Simulation summary

formula & space group & functional & result \\
\hline
Ca$_3$Cu$_6$Ga$_5$ & Immm & r²SCAN & electrons per atom (filled shells, Cu 3d) 9.7; band centre from the Fermi level (filled shells, Cu 3d) -3.30 eV; electrons per atom (filled shells, Ga 4s) 1.4; band centre from the Fermi level (filled shells, Ga 4s) -6.45 eV; electrons per atom (filled shells, Ga 4p) 2.8; band centre from the Fermi level (filled shells, Ga 4p) -2.64 eV \\
HoNiGe$_2$ & Cmcm & r²SCAN & electrons per atom (filled shells, Ge 4p) 2.9; band centre from the Fermi level (filled shells, Ge 4p) -3.77 eV \\
tetragonal La₂NTeF & I-4m2 & r²SCAN & electrons per atom (filled shells, La 5d) 1.5; band centre from the valence band top (filled shells, La 5d) -2.97 eV; electrons per atom (filled shells, La 4f) 0.2; band centre from the valence band top (filled shells, La 4f) -1.55 eV; electrons per atom (filled shells, N 2p) 3.9; band centre from the valence band top (filled shells, N 2p) -1.09 eV \\
Mn$_2$Ni$_3$Zn & P4/mmm & r²SCAN & electrons per atom (filled shells, Mn 3d) 5.7; band centre from the Fermi level (filled shells, Mn 3d) -2.96 eV; electrons per atom (filled shells, Ni 3d) 8.9; band centre from the Fermi level (filled shells, Ni 3d) -2.57 eV; electrons per atom (filled shells, Zn 3d) 10; band centre from the Fermi level (filled shells, Zn 3d) -7.55 eV \\
CoInSn3 & C2/m & r²SCAN & electrons per atom (filled shells, Sn 5s) 1.5; band centre from the Fermi level (filled shells, Sn 5s) -6.82 eV; electrons per atom (filled shells, Sn 5p) 2.5; band centre from the Fermi level (filled shells, Sn 5p) -3.23 eV \\
La$_6$Si$_2$Te$_3$Se & C2/m & r²SCAN+rVV10 & electrons per atom (filled shells, La 5d) 2.0; band centre from the Fermi level (filled shells, La 5d) -2.63 eV; electrons per atom (filled shells, La 4f) 0.2; band centre from the Fermi level (filled shells, La 4f) -1.98 eV; electrons per atom (filled shells, Si 3p) 3.0; band centre from the Fermi level (filled shells, Si 3p) -1.34 eV \\
CuGaP$_2$Cl$_4$ & Ccce & r²SCAN+rVV10 & electrons per atom (filled shells, Cu 3d) 9.7; band centre from the valence band top (filled shells, Cu 3d) -1.29 eV; electrons per atom (filled shells, Ga 4s) 0.9; band centre from the valence band top (filled shells, Ga 4s) -8.90 eV; electrons per atom (filled shells, Ga 4p) 1.5; electrons per atom (filled shells, P 3p) 3.2 \\
MgNiIr$_2$ & Cm & r²SCAN & electrons per atom (filled shells, Ni 3d) 8.9; band centre from the Fermi level (filled shells, Ni 3d) -1.68 eV; electrons per atom (filled shells, Ir 5d) 8.1; band centre from the Fermi level (filled shells, Ir 5d) -3.41 eV \\